Calculated properties

[MACE-MPA-0 (machine-learned potential)] titanium tantalum oxide (Ti3TaO8) in P2/m, monoclinic: cell volume V (12 atoms) = 133.7 Å³, volume per atom = 11.14 Å³
[SevenNet-0 (machine-learned potential)] CaMnC2O6 in R-3, rhombohedral: cell volume V (hexagonal axes) = 351.3 Å³, number of formula units Z = 3
[r²SCAN+rVV10] hexagonal Li2O2: cell volume V = 62.96 Å³, number of atoms in the cell = 8
[LDA] 2H-VS2 (remark: doubtful): cell volume V = 95.25 Å³, number of atoms in the cell = 6
[r²SCAN] ordered Zr0.5Ti0.5Cr2 in F-43m, cubic: cell volume V = 360.7 Å³, number of atoms in the cell = 24
[PET-OMat-S (machine-learned potential)] barium scandium silver selenide (BaScAgSe3) in P2_1/m, monoclinic: cell volume V = 318.3 Å³, number of atoms in the cell = 12
[r²SCAN+rVV10] barium palladium arsenide (BaPd2As2) in P4/mmm, tetragonal: cell volume V = 108.9 Å³, number of atoms in the cell = 5
[r²SCAN+U] cerium titanium fluoride (CeTiF7) in P2_1, monoclinic: cell volume V = 280.1 Å³, number of atoms in the cell = 18
[GGA-PBEsol] BaPdAlGa intermetallic in R3m, rhombohedral: cell volume V (hexagonal axes) = 295.7 Å³, number of formula units Z = 3, volume per atom = 24.64 Å³
[GGA-PBEsol] strontium zirconium titanium oxide (Sr2ZrTiO6) in Fm-3m, cubic: cell volume V = 516.6 Å³, number of formula units Z = 4
[GGA-PBE] Ga2AlSbN2As2 in P3m1, trigonal: cell volume V = 142.6 Å³, number of formula units Z = 1
[GGA-PBE] aluminum tin nitride (AlSn2N) in P6_3/mmc, hexagonal: cell volume V (8 atoms) = 153.1 Å³